- Ni2In3(0001) [P-3m1] on a Na3As(0001) [P6_3/mmc] substrate: r²SCAN+rVV10 (remark: this method failed a lab check: work of separation) work per unit area to separate the interface into two free surfaces 0.83 J/m2
- BiInO3(110) [Pna2_1] on a Ge(100) [Fd-3m] substrate, lattice match 2: r²SCAN+rVV10 work per unit area to separate the interface into two free surfaces 1.46 J/m2, shortest interfacial contact distance 1.80 Å, dipole potential step across the interface -0.0234 eV
- P63/mmc Lu(0001) on P21/c ZrO2(110): r²SCAN+rVV10 (remark: this method failed a lab check: work of separation) work per unit area to separate the interface into two free surfaces 2.19 J/m2
- Nb2O5(001) [C2/c] on a RuSi(110) [P2_13] substrate: r²SCAN+rVV10 work per unit area to separate the interface into two free surfaces 1.28 J/m2, shortest interfacial contact distance 1.68 Å, dipole potential step across the interface -0.09 eV